First-principles data

* BiSbTeSe2 (R3m, #160): rev-vdW-DF2 energy above competing phases 18 meV/atom